We ran r2SCAN+rVV10 on Sn6PSe3S2 [C2/m] and found that its energy above hull is 73 meV/atom, its cohesive energy is 3.57 eV/atom, its states at Fermi level is 0.27 per eV per atom, its unenhanced Sommerfeld coefficient is 7.8 mJ/(mol K²), its density is 5.83 g/cm³ and its formation energy with spin-orbit coupling is -0.341 eV/atom.
When AlAuSr2 [R3m] is calculated with r2SCAN+rVV10, the energy above hull is 44 meV/atom, the cohesive energy is 3.35 eV/atom, the states at Fermi level is 0.68 per eV per atom, the unenhanced Sommerfeld coefficient is 6.36 mJ/(mol K²), the density is 4.72 g/cm³ and the formation energy with spin-orbit coupling is -0.506 eV/atom.